We ran DFT-HSE06 on the indium vanadium oxide InV2O6 (C2) and found that its ε_inf is 5.97, its index of refraction is 2.44, its Δn is 0.477, its below-gap reflectance is 0.176 and its electronic dipole polarizability is 14.5 Å³ per formula unit.

We ran DFT-r2SCAN on Ag2CdSiSe2S2 (Fmm2) and found that its ε_inf is 6.48, its ionic permittivity is 3.20, its index of refraction is 2.55, its Δn is 0.091, its below-gap reflectance is 0.190 and its electronic dipole polarizability is 29.5 Å³ per formula unit.